Formula  Symmetry  Method  Cohesion energy [eV/atom]
SrAsH  P21/m  AFQMC  3.147